When Lu5Si3 (No. 193) is calculated with r2SCAN, the principal EFG component V_zz at the Si site is 2.91 ×10²¹ V/m² and the quadrupole asymmetry parameter for silicon is 0.15.

We ran r2SCAN on GaNb3Si (No. 65) and found that its principal EFG component V_zz at the Ga site is -3.68 ×10²¹ V/m², its quadrupole asymmetry parameter for gallium is 0.44, its magnitude of C_Q(Ga) is 15.2 MHz, its highest ν_NQR(Ga) is 7.84 MHz, its principal EFG component V_zz at the Si site is 1.26 ×10²¹ V/m² and its quadrupole asymmetry parameter for silicon is 0.78.

We ran r2SCAN on CaZrS3 (Pnma) and found that its principal EFG component V_zz at the Ca site is 2.42 ×10²¹ V/m², its quadrupole asymmetry parameter for calcium is 0.67, its magnitude of C_Q(Ca) is 2.38 MHz, its highest ν_NQR(Ca) is 0.486 MHz, its principal EFG component V_zz at the Zr site is -4.04 ×10²¹ V/m² and its quadrupole asymmetry parameter for zirconium is 0.33.

When Np6KO18 (No. 1) is calculated with r2SCAN+U, the principal EFG component V_zz at the K site is 0.142 ×10²¹ V/m², the quadrupole asymmetry parameter for potassium is 0.78, the magnitude of C_Q(K) is 0.207 MHz and the highest ν_NQR(K) is 0.113 MHz.

We ran r2SCAN on Fe4SrNaAs4 (No. 65) and found that its principal EFG component V_zz at the Na site is 0.38 ×10²¹ V/m², its quadrupole asymmetry parameter for sodium is 0.28, its magnitude of C_Q(Na) is 0.965 MHz, its highest ν_NQR(Na) is 0.489 MHz, its principal EFG component V_zz at the Sr site is -1.91 ×10²¹ V/m² and its quadrupole asymmetry parameter for strontium is 0.37.

We ran r2SCAN on Ni2SrSi2 (No. 70) and found that its principal EFG component V_zz at the Sr site is -2.98 ×10²¹ V/m², its quadrupole asymmetry parameter for strontium is 0.98, its magnitude of C_Q(Sr) is 22.0 MHz, its highest ν_NQR(Sr) is 3.36 MHz, its principal EFG component V_zz at the Ni site is 0.77 ×10²¹ V/m² and its quadrupole asymmetry parameter for nickel is 0.21.

When V6InGa (Pm-3) is calculated with r2SCAN, the principal EFG component V_zz at the V site is -1.33 ×10²¹ V/m², the quadrupole asymmetry parameter for vanadium is 0.16, the magnitude of C_Q(V) is 1.67 MHz, the highest ν_NQR(V) is 0.358 MHz, the principal EFG component V_zz at the In site is 1.24 ×10²¹ V/m² and the quadrupole asymmetry parameter for indium is 0.00.

When Au2BaGe (No. 119) is calculated with r2SCAN, the principal EFG component V_zz at the Ba site is -2.99 ×10²¹ V/m², the quadrupole asymmetry parameter for barium is 0.00, the magnitude of C_Q(Ba) is 17.1 MHz, the highest ν_NQR(Ba) is 8.53 MHz and the quadrupole asymmetry parameter for germanium is 0.00.